Computed values

## TiFe4Rh (space group #216)
r2SCAN results
field gradient Vzz (Ti): 0.00 ×10²¹ V/m²
field gradient Vzz (Fe): -6.06 ×10²¹ V/m²
field gradient's asymmetry (Fe): 0.00
field gradient Vzz (Rh): 0.00 ×10²¹ V/m²

## InAl2PBi2 (space group #156)
r2SCAN results
remark: metallic, and in good metals electrons carry most of the heat; the lattice part leaves out scattering by electrons, so may be too high
lowest optical phonon at the zone centre (negative if imaginary): 26.44 cm⁻¹
mean lattice thermal conductivity at 300 K: 3.077 W/(m K)
lattice thermal conductivity across the c axis at 300 K: 3.677 W/(m K)
lattice thermal conductivity along the c axis at 300 K: 1.877 W/(m K)
mean lattice thermal conductivity at 300 K with a single isotope of each element: 3.077 W/(m K)

## Zr2Mo3Si4 (space group #14)
r2SCAN results
resistivity times mean free path along worst axis: 21.3 ×10⁻¹⁶ Ω m²

## La3Ti4O12 (space group #38)
r2SCAN+U results
states at the Fermi level: 0.17 per eV per atom